DFT results

Formula & Space group & Functional & Volume per atom [Å³/atom] \\
\hline
PuICl & P3m1 & r²SCAN+rVV10 & 32.8 \\